First-principles data

- KSbCl4 (No. 15): r2SCAN+rVV10 nearest neighbours (Sb–Cl) 2.40 Å, nearest neighbours (K–Cl) 3.17 Å
- ScTiNi (No. 62): r2SCAN nearest neighbours (Ti–Ni) 2.33 Å, nearest neighbours (Sc–Ni) 2.56 Å
- Cs3CaSn2F9 (No. 164): r2SCAN nearest neighbours (Ca–F) 2.25 Å, nearest neighbours (Sn–F) 2.36 Å, nearest neighbours (Cs–F) 3.29 Å
- Li4TlSbO6 (No. 12): r2SCAN nearest neighbours (Sb–O) 1.97 Å, nearest neighbours (Li–O) 2.09 Å, nearest neighbours (Tl–O) 2.23 Å
- ordered Mg0.25Cd0.75Te (No. 121): r2SCAN+rVV10 nearest neighbours (Mg–Te) 2.78 Å, nearest neighbours (Cd–Te) 2.82 Å
- Y6AgIn5 (No. 65): r2SCAN nearest neighbours (Y–In) 3.18 Å, nearest neighbours (Y–Ag) 3.20 Å
- BaCm2O4 (No. 62): r2SCAN nearest neighbours (Cm–O) 2.31 Å, nearest neighbours (Ba–O) 2.75 Å
- VRuIrGa (F-43m): r2SCAN nearest neighbours (Ru–Ga) 2.60 Å, nearest neighbours (V–Ir) 2.60 Å, nearest neighbours (V–Ru) 2.60 Å
- Mn2NbAl (Fm-3m): r2SCAN nearest neighbours (Mn–Al) 2.69 Å, nearest neighbours (Mn–Nb) 2.69 Å
- ZrCu2 (No. 139): r2SCAN nearest neighbours (Cu–Cu) 2.60 Å, nearest neighbours (Zr–Cu) 2.71 Å
- KEuPdO3 (No. 12): r2SCAN nearest neighbours (Pd–O) 1.97 Å, nearest neighbours (Eu–O) 2.31 Å, nearest neighbours (K–O) 2.64 Å
- Sm4NBr2Cl3 (C2/m): r2SCAN+rVV10 nearest neighbours (Sm–N) 2.40 Å, nearest neighbours (Sm–Cl) 2.77 Å, nearest neighbours (Sm–Br) 2.95 Å
- BaSrPbCl6 (No. 163): r2SCAN+rVV10 nearest neighbours (Pb–Cl) 2.88 Å, nearest neighbours (Sr–Cl) 2.88 Å, nearest neighbours (Ba–Cl) 3.07 Å
- Cu2O(SeO3)2 (Pba2): r2SCAN+rVV10 nearest neighbours (Se–O) 1.71 Å, nearest neighbours (Cu–O) 1.81 Å
- LaPd (No. 62): r2SCAN nearest neighbours (La–Pd) 3.03 Å
- Sc4Ge2O (No. 139): r2SCAN nearest neighbours (Sc–O) 2.08 Å, nearest neighbours (Sc–Ge) 2.78 Å
- Na3Bi2PuTe6 (No. 12): r2SCAN+rVV10 nearest neighbours (Bi–Te) 3.14 Å, nearest neighbours (Pu–Te) 3.15 Å, nearest neighbours (Na–Te) 3.20 Å
- Pb4CmF11 (R3m): r2SCAN nearest neighbours (Pb–F) 2.37 Å, nearest neighbours (Cm–F) 2.38 Å, nearest neighbours (F–F) 2.41 Å
- VCrP (P-62m): r2SCAN nearest neighbours (Cr–P) 2.25 Å, nearest neighbours (V–P) 2.47 Å
- CeCdI6 (No. 162): r2SCAN+rVV10 nearest neighbours (Cd–I) 3.00 Å, nearest neighbours (Ce–I) 3.02 Å
- Ca2Zn2Ga3 (No. 12): r2SCAN nearest neighbours (Ga–Ga) 2.58 Å, nearest neighbours (Zn–Ga) 2.61 Å, nearest neighbours (Ca–Ga) 3.02 Å
- V2Ni3Pt4 (No. 12): r2SCAN nearest neighbours (V–Ni) 2.50 Å, nearest neighbours (Ni–Pt) 2.56 Å
- Lu2Mo3Si4 (No. 62): r2SCAN nearest neighbours (Si–Si) 2.50 Å, nearest neighbours (Mo–Si) 2.51 Å, nearest neighbours (Lu–Si) 2.75 Å
- RbNiScCl6 (No. 149): r2SCAN+U+rVV10 nearest neighbours (Ni–Cl) 2.42 Å, nearest neighbours (Sc–Cl) 2.49 Å, nearest neighbours (Rb–Cl) 3.23 Å
- Gd9Bi5O5 (No. 85): r2SCAN nearest neighbours (Gd–O) 2.24 Å, nearest neighbours (Gd–Bi) 3.16 Å
- WO2I2 (No. 123): r2SCAN+rVV10 nearest neighbours (W–O) 1.89 Å, nearest neighbours (W–I) 2.70 Å
- Y6C3Te (No. 11): r2SCAN nearest neighbours (Y–C) 2.41 Å, nearest neighbours (Y–Te) 3.03 Å
- TiMnPd6 (No. 123): r2SCAN nearest neighbours (Pd–Pd) 2.73 Å, nearest neighbours (Ti–Pd) 2.73 Å, nearest neighbours (Mn–Pd) 2.75 Å
- RbPbCuBr4 (No. 11): r2SCAN+rVV10 nearest neighbours (Cu–Br) 2.39 Å, nearest neighbours (Pb–Br) 3.00 Å, nearest neighbours (Rb–Br) 3.31 Å
- Sr2Mg3Au6 (R-3c): r2SCAN nearest neighbours (Mg–Au) 2.68 Å, nearest neighbours (Sr–Au) 3.30 Å
- Pt6Cu5In (No. 10): r2SCAN nearest neighbours (Pt–Cu) 2.62 Å, nearest neighbours (Pt–In) 2.70 Å
- ZnP (No. 2): r2SCAN nearest neighbours (P–P) 2.25 Å, nearest neighbours (Zn–P) 2.35 Å